Simulation summary

formula, symmetry, case, functional, remark, result
Na(NH3)2Br, C2/c, -, HSE06, -, calculated direct band gap 5.42 eV; calculated fundamental gap including spin–orbit effects 5.27 eV
CaCrP2O7, P-1, -, r2SCAN+U, -, Curie-Weiss temperature θCW 7.5 K
Ge2TeSe, Pm, "Se vacancy, in the growth that favours it most", r2SCAN+rVV10 with HSE06 band edges, -, defect formation energy of the +2 charge state for EF at the valence band edge 2.36 eV; defect formation energy of the +1 charge state for EF at the valence band edge 2.28 eV; defect formation energy of the 0 charge state for EF at the valence band edge 1.97 eV
potassium hexafluoroniobate(V), P4_2/mcm, -, r2SCAN, has imaginary modes, maximum polar LO phonon wavenumber 696 cm^-1